{"compound": "RuPtW2", "space_group": "Amm2", "method": "GGA-PBEsol", "wavenumber of the lowest-lying optical phonon at the Brillouin zone centre (negative if imaginary) [cm^-1]": 67.58, "electron-phonon coupling strength λ": 0.669, "electronic mean free path ℓ at room temperature [nm]": 2.881}
{"compound": "SnV2", "space_group": "I4/mmm", "system": "under biaxial strain of +2% in the (100) plane, other dimensions fixed", "method": "r²SCAN", "wavenumber of the lowest-lying optical phonon at the Brillouin zone centre (negative if imaginary) [cm^-1]": 164.3}
{"compound": "CoIrRuNb", "space_group": "Pmmm", "system": "under 6 GPa", "method": "PET-OMat-S (machine-learned potential)", "wavenumber of the lowest-lying optical phonon at the Brillouin zone centre (negative if imaginary) [cm^-1]": 141.1}
{"compound": "NaBaSF", "space_group": "P4/nmm", "system": "+3.6% uniaxial strain along [001]", "method": "r²SCAN", "wavenumber of the lowest-lying optical phonon at the Brillouin zone centre (negative if imaginary) [cm^-1]": 67.58, "mean electronic dielectric constant ε∞": 3.429, "orientationally averaged refractive index in the long-wavelength limit": 1.852, "birefringence Δn (ne − no)": -0.062}
{"compound": "AlIrS", "space_group": "Pmn2_1", "method": "GGA-PBEsol", "wavenumber of the lowest-lying optical phonon at the Brillouin zone centre (negative if imaginary) [cm^-1]": 93.06}
{"compound": "Ba3In2O6", "space_group": "I4/mmm", "system": "+4.5% shear strain between [110] and [001]", "method": "r²SCAN", "wavenumber of the lowest-lying optical phonon at the Brillouin zone centre (negative if imaginary) [cm^-1]": 59.68}
{"compound": "Al2InGaPSb3", "space_group": "Amm2", "method": "vdW-DF2", "wavenumber of the lowest-lying optical phonon at the Brillouin zone centre (negative if imaginary) [cm^-1]": 35.22}
{"compound": "Ni3V2", "space_group": "I4/mmm", "system": "constrained to the V2Pd3 lattice", "method": "r²SCAN", "wavenumber of the lowest-lying optical phonon at the Brillouin zone centre (negative if imaginary) [cm^-1]": 81.28}
{"compound": "RhKSe2", "space_group": "P-3m1", "method": "r²SCAN", "wavenumber of the lowest-lying optical phonon at the Brillouin zone centre (negative if imaginary) [cm^-1]": 100.5}
{"compound": "ZnAg2GeS4", "space_group": "I-42m", "method": "r²SCAN", "wavenumber of the lowest-lying optical phonon at the Brillouin zone centre (negative if imaginary) [cm^-1]": 46.65}
{"compound": "NaMoIn2F6", "space_group": "Fm-3m", "method": "r²SCAN", "wavenumber of the lowest-lying optical phonon at the Brillouin zone centre (negative if imaginary) [cm^-1]": -59.20}
{"compound": "SnHg2SiAs4", "space_group": "I-4", "method": "DFT-LDA", "wavenumber of the lowest-lying optical phonon at the Brillouin zone centre (negative if imaginary) [cm^-1]": 25.69}